First-principles data

DFT (r2SCAN) gives Ba2Mg3Ag2 [#12] a J_s of 0.019 T and a degree of spin polarisation at the Fermi energy of 4 %.
r2SCAN with spin–orbit coupling gives n-type carriers in Sr3Sn2O7 [#63] a maximum power factor divided by relaxation time at 300 K of 2.8 ×10¹⁰ W/(m K² s), a maximum power factor divided by relaxation time at 600 K of 7.7 ×10¹⁰ W/(m K² s) and a maximum power factor divided by relaxation time at 900 K of 13 ×10¹⁰ W/(m K² s).
DFT-PBEsol predicts that VWO4 [#26] (lattice fixed to that of TiVO4) has a net magnetic moment μ of 0.30 μB per atom.
r2SCAN+rVV10 and r2SCAN predicts that MoO2Br2 [#9] has an elastic stiffness constant C46 of -3.1 GPa.
DFT (r2SCAN) predicts that TmMo2SbO9 [#15] has an average Bader volume of Tm of 12.0 Å^3, an average Bader volume of Mo of 10.9 Å^3, an average Bader volume of Sb of 22.1 Å^3 and an average Bader volume of O of 15.6 Å^3.
DFT (r2SCAN) gives Hf6MoAl [#139] a 450 nm reflectance of 53 %, a 550 nm reflectance of 54 %, a 633 nm reflectance of 57 % and a 650 nm reflectance of 57 %.
the RPA on formation and cohesion (on r2SCAN's orbitals) predicts that Ti3NbAu2C2 [#156] has a cohesive energy in the random-phase approximation of 5.80 eV atom⁻¹.
SCAN gives V4Si3Ge [#146] (remark: doubtful: it includes the strain energy of another functional's geometry) a formation energy per atom of -0.40 eV atom⁻¹.
r2SCAN+U+rVV10 gives TlCaTiCl6 [#15] a hole eff. mass (14° from [10−1]) of 3.4 m₀, an effective mass of holes in the b direction of 11 m₀ and a hole eff. mass (21° from [101]) of 15 m₀.
r2SCAN+rVV10 with HSE06 band edges predicts that tetragonal niobium arsenide (001) on top of cubic RuGe(100) (remark: this method failed a lab check: a barrier's change between two metals on one substrate) has a φ_Bn of 0.34 eV.
DFT (r2SCAN) gives ScHfIr2 [#71] an atomic volume of 17.0 Å³ per atom.
DFT (r2SCAN) predicts that La2Cu3Ga5 [P-4m2] has a hyperbolic spectral bandwidth Δ(ħω) of 0.00 eV and an absorptive part ε_2 of the interband dielectric function averaged from 800 to 2500 nm of 40.
DFT (r2SCAN) gives Mg2STe [#160] (under +4.5% shear between [1-100] and [0001]) a lowest ω_opt(Γ) (< 0 if imaginary) of 29.02 1/cm, a mean high-frequency relative permittivity of 4.505 and a zero-frequency electronic refractive index (directional average) of 2.122.
r2SCAN+U gives kamchatkite (KCu3O(SO4)2Cl) [#62] a calculated VBM–CBM gap of 2.03 eV.
r2SCAN+rVV10 predicts that Cs2ZrCl6 [#225] has a formation energy per atom of -2.40 eV atom⁻¹. As measured, Cs2ZrCl6 (Fm-3m) has a formation enthalpy of -1992 kJ/mol (298 K).
DFT (r2SCAN) gives Hf6Zr2Mn [P-62m] a D(E_F) of 0.78 per eV per atom.
DFT (r2SCAN) predicts that Fe4Zn3 [#139] has a ρλ figure of merit along the worst transport axis of 46.1 ×10⁻¹⁶ Ω m².
DFT (r2SCAN) gives Zn9In3Ga2 [#71] an avg. Bader charge (Zn) of -0.06 e, an avg. Bader charge (In) of 0.28 e and an avg. Bader charge (Ga) of -0.13 e.
DFT (r2SCAN) predicts that RuAg2Zn5 [#139] has an imaginary part of the interband dielectric function at 3 eV of 16 and an imaginary part of the interband dielectric function at 5 eV of 7.8.
hybrid DFT (HSE06) predicts that Li4FeNbO6 [#5] has a calculated VBM–CBM gap of 3.77 eV.
r2SCAN+U predicts that K2UW3O12 [#166] has a shortest W–O bond length of 1.92 Å, a shortest U–O bond length of 2.17 Å and a shortest K–O bond length of 2.80 Å.
DFT (r2SCAN) gives VRhCoIr [Pmmm] (+1.6% biaxial strain in the (001) plane) a density of states within about 0.2 eV of the Fermi energy of 0.583 states/eV per atom, an average electron speed at the Fermi level of 4.167 10⁵ m/s and a mean in-plane stress (negative in compression) of 7.706 GPa.
DFT (r2SCAN) gives Dy3CrO6 [#148] (remark: 4f moments left out; the magnetic order is undecided) a max. atomic moment of 2.49 μB, a J_s of 0.00 T and an energy gain of the FM state over the most stable alternative spin configuration of 0.0 meV per magnetic atom.
r2SCAN+rVV10 predicts that Sr3Sb5 [#2] has a 4d-projected local density of states at the Fermi level per eV per strontium atom of 0.13, a 5s-projected local density of states at the Fermi level per eV per antimony atom of 0.030 and a 5p-projected local density of states at the Fermi level per eV per antimony atom of 0.41.